DFT results

Formula  Space group  Method  Result
W  -  RPBE  unit cell volume (2 atoms) 32.64 Å³
cubic Mg-Tl-Ga compound Mg2TlGa  F-43m  DFT-r2SCAN  unit cell volume (16 atoms) 361.0 Å³
tetragonal Ru-Au compound Ru4Au5  I4/mmm  DFT-PBEsol  unit cell volume 277.6 Å³; number of atoms in the cell 18
VWRh6B2  Fm-3m  DFT-r2SCAN  unit cell volume (Z = 4) 528.4 Å³
rock-salt SnTe  Fm-3m  DFT-PBEsol  unit cell volume 247.1 Å³; number of formula units Z 4
orthorhombic Al2CuGaGe2Sc3  Amm2  PET-OMat-S (machine-learned potential)  unit cell volume 313.7 Å³; number of formula units Z 2
rhombohedral CsLaS2 (cesium lanthanum sulfide)  R-3m  DFT-r2SCAN  unit cell volume (hexagonal axes) 394.5 Å³; number of formula units Z 3
RbLiZrF6  P312  r2SCANh  unit cell volume 153.0 Å³; number of atoms in the cell 9